formula & space group & case & method & result \\
\hline
CsC$_2$N$_3$(010) surface & Pbcm & - & r²SCAN & γ$_{surf}$ 0.1 J/m^2 \\
Cs4CdNi3F12 & R-3m & at 300 K & r2SCAN+U & 50% quantile of the κ$_L$-weighted phonon frequency distribution for a 100 nm grain size 45 cm^-1; 90% quantile of the κ$_L$-weighted phonon frequency distribution for a 100 nm grain size 173 cm^-1 \\
MnHfTe$_4$ & P2/m & - & r2SCAN+rVV10 & number of electrons in occupied 3d states per Mn atom 5.5; occupied Mn 3d band center relative to the Fermi level -3.43 eV; number of electrons in occupied 5d states per Hf atom 2.8; number of electrons in occupied 5s states per Te atom 1.8; occupied Te 5s band center relative to the Fermi level -11.11 eV; number of electrons in occupied 5p states per Te atom 4.4 \\
K$_2$RhNp$_3$O$_{12}$ & P1 & - & r2SCAN+U & spin splitting between the valence band edges 0.18 eV; opposite-spin CBM relative to the overall CBM 1.16 eV \\
Sc7CrB16 & P6/mmm & - & r²SCAN & mass per unit volume 3.85 g/cm3; E$_{hull}$ (compound itself excluded from the hull) 21 meV per atom; cohesion energy 6.27 eV atom⁻¹; N(E$_F$) 0.24 per eV per atom \\
tolovkite (IrSbS) & - & - & r²SCAN & B/G 1.56; longitudinal sound velocity v$_L$ 5.23 km/s; transverse sound velocity 3.07 km/s; average elastic wave velocity v$_m$ 3.41 km/s; θ$_{Debye}$ 382 K; lower limit of lattice thermal conductivity 0.90 W/(m·K) \\
Pd2CuAgAu4 & P4/mmm & - & r²SCAN & imaginary part of the interband dielectric function at 0.5 eV 36; imaginary part of the interband dielectric function at 0.75 eV 11; imaginary part of the interband dielectric function at 1 eV 7.3; imaginary part of the interband dielectric function at 1.25 eV 12; imaginary part of the interband dielectric function at 1.5 eV 14; imaginary part of the interband dielectric function at 2 eV 13 \\
La$_2$Al$_2$O$_2$Se$_3$S & Pmc2$_1$ & - & TASK & electron effective mass m* 0.91 m0 \\
Mg on ZnO(0001) & - & - & r²SCAN & energy per unit interface area -7.80 J/m^2 \\
Ba$_4$BiSbO$_8$ & Cmmm & - & r²SCAN & energy above the hull (EAH) 5 meV per atom; cohesion energy 4.96 eV atom⁻¹; mass per unit volume 6.76 g/cm3; SOC-corrected formation energy -2.367 eV atom⁻¹ \\
Zr$_4$Ni$_4$LiAg & P4/mbm & - & PET-OMat-S (machine-learned potential) & V/N 17 Å³/atom \\
Ca$_2$Pd$_5$P$_2$ & P4/mmm & - & r²SCAN & reflectance at a wavelength of 450 nm 57 %; reflectance at a wavelength of 550 nm 59 %; reflectance at a wavelength of 633 nm 63 %; reflectance at a wavelength of 650 nm 63 % \\
LaAlS3 & Pna21 & - & r²SCAN & hole effective mass along the c axis 2.2 m0; hole mass along the a-axis 3.0 m0; b-axis hole mass m$_h$,b 8.6 m0 \\
Tl2ScInO6 & R3 & - & HSE06 & calculated minimum direct band gap 2.10 eV; calculated band gap including spin-orbit coupling 2.08 eV; calculated lowest direct energy gap with spin–orbit effects 2.08 eV \\
HgGaSeBr & P3m1 & - & r2SCAN+rVV10 shifted to the HSE06 gap & calculated absorption onset relative to the band gap 0.84 eV; E$_{onset}$ (direct absorption, α = 10/μm) 2.78 eV; optical absorption coefficient for vertical transitions at a wavelength of 589 nm 0.00 per μm; η$_{max}$ of an ideal 0.5 μm thick solar cell (direct transitions only) 8.5 % \\
Mg$_2$Cd$_2$Se$_3$S & P1 & - & r²SCAN & electron effective mass m* 0.18 m0 \\